Calculated properties

Formula & Space group & Functional & Remark & Result \\
\hline
Zn2GeSe4 & I-42m & DFT-LDA & - & conventional cell volume 318.9 Å³; number of formula units Z 2 \\
Sr$_2$CrNbO$_6$ (strontium chromium niobium oxide) & C2/m, no. 12 & DFT (PBEsol) & not the ground state & conventional cell volume (20 atoms) 240.0 Å³; volume per atom 12.00 Å³ \\
SrB$_4$O$_7$ & Pmn2$_1$, no. 31 & PET-MAD (a learned potential that was trained on r2SCAN), at its own relaxed structure and not DFT's & - & conventional cell volume (24 atoms) 200.9 Å³ \\
RaBaPo2 & Fd-3m & r2SCAN meta-GGA & - & conventional cell volume (64 atoms) 3117 Å³ \\
Cu3Cl4 & P21/c & r2SCAN meta-GGA & - & conventional cell volume (Z = 2) 290.4 Å³; volume per atom 20.74 Å³ \\
Na$_2$Hf$_4$V$_3$N$_9$ (sodium hafnium vanadium nitride) & C2/m, no. 12 & r2SCAN meta-GGA & - & conventional cell volume (Z = 2) 388.1 Å³ \\
Ba$_6$In$_4$O$_{10}$TeSe & I4/mmm, no. 139 & r2SCAN meta-GGA & - & conventional cell volume (Z = 2) 855.2 Å³ \\
LaAlTa$_2$O$_8$ (lanthanum aluminum tantalum oxide) & Cmmm, no. 65 & MS1 & - & conventional cell volume (Z = 2) 300.7 Å³; volume per atom 12.53 Å³ \\
intermetallic La$_2$MgZn$_2$ & Cmmm, no. 65 & r2SCAN meta-GGA & - & conventional cell volume 263.8 Å³; number of formula units Z 2 \\
MgHgSe2 & I-42d & PET-OMat-S (machine-learned potential) & - & conventional cell volume 460.5 Å³; number of formula units Z 4 \\
MgWN2 & P63/mmc & r2SCAN meta-GGA & - & conventional cell volume 77.44 Å³; number of atoms in the cell 8 \\
fcc Ta & - & DFT (PBE) & - & conventional cell volume (4 atoms) 75.07 Å³ \\
intermetallic AgAu$_3$In & C2/c, no. 15 & DFT-LDA & - & conventional cell volume (Z = 4) 346.4 Å³ \\
ordered Mo$_{0.5}$W$_{2.5}$Al$_4$ & Cmmm, no. 65 & DFT (PBEsol) & - & conventional cell volume (28 atoms) 425.0 Å³; volume per atom 15.18 Å³ \\
Sr$_2$AuP (strontium gold phosphide) & R$\bar{3}$m, no. 166 & r2SCAN+rVV10 & - & conventional cell volume (hexagonal axes) 369.4 Å³; number of atoms in the cell 12 \\
Ba8Ta7WO16N8 & P4mm & r2SCAN meta-GGA & - & conventional cell volume 566.8 Å³; number of formula units Z 1 \\
zinc-blende AlP & F-43m & r2SCAN meta-GGA & - & conventional cell volume 164.5 Å³; number of formula units Z 4; volume per atom 20.56 Å³ \\
CsK4Zr8W52Bi8 & P4/mmm & r2SCAN+rVV10 & - & conventional cell volume (Z = 1) 1683 Å³; volume per atom 23.06 Å³ \\
C$_7$H$_7$NS$_5$ & P2$_1$/c, no. 14 & r2SCAN+rVV10 & - & conventional cell volume 1066 Å³; number of atoms in the cell 80 \\
CsCdThPSe$_2$ & Cmcm, no. 63 & r2SCAN+rVV10 & - & conventional cell volume 750.7 Å³; number of atoms in the cell 24 \\
Rb$_2$Zn$_2$O$_3$ (rubidium zinc oxide) & P2$_1$/c, no. 14 & r2SCAN meta-GGA & - & conventional cell volume 222.6 Å³; number of formula units Z 2 \\
HfTiNbN$_3$ (hafnium titanium niobium nitride) & Imm2, no. 44 & vdW-DF-C09 & - & conventional cell volume (12 atoms) 126.9 Å³ \\
ZnY$_6$SiN$_8$ & Pm, no. 6 & MACE-MPA-0+D3(BJ) (machine-learned potential) & - & conventional cell volume 251.7 Å³; number of formula units Z 1; volume per atom 15.73 Å³ \\
quadruple perovskite CaCu$_3$Mn$_4$O$_{12}$ & Im$\bar{3}$, no. 204 & r2SCAN+U & - & conventional cell volume (Z = 2) 374.0 Å³ \\
CrNb$_6$O$_4$ (chromium niobium oxide) & P4/mmm, no. 123 & DFT (PBEsol) & - & conventional cell volume 143.2 Å³; number of formula units Z 1 \\
intermetallic Hf$_5$Ni$_3$ & P4/mmm, no. 123 & SevenNet-0 (machine-learned potential) & - & conventional cell volume (8 atoms) 140.6 Å³ \\
ScGa2AlN4 & I-4 & r2SCAN meta-GGA & - & conventional cell volume 189.6 Å³; number of atoms in the cell 16 \\
K3SmAs2S8 & C2/c, No. 15 & r2SCAN-L & - & conventional cell volume (56 atoms) 1559 Å³; volume per atom 27.84 Å³ \\
Cd$_2$Zn$_2$S$_3$Te & P3m1, no. 156 & MACE-MPA-0 (machine-learned potential) & - & conventional cell volume (8 atoms) 202.7 Å³; volume per atom 25.34 Å³ \\
intermetallic Zr$_3$Au & P4/mmm, no. 123 & DFT-LDA & - & conventional cell volume (4 atoms) 80.96 Å³ \\
Cs$_3$Li$_2$MgPSeS & Pmn2$_1$, no. 31 & rev-vdW-DF2 & - & conventional cell volume (Z = 2) 496.6 Å³; volume per atom 27.59 Å³ \\
C12H12Br4CuN2 & P-1 & r2SCAN+D3(BJ) & - & conventional cell volume 374.5 Å³; number of formula units Z 1; volume per atom 12.08 Å³ \\